First-principles data

Q: What does GGA-PBE give for Cs3Br2Cl [Immm]?
A: The density is 3.40 g cm⁻³, the energy above the convex hull of competing phases is 3 meV atom⁻¹ and the cohesive energy is 2.93 eV/atom.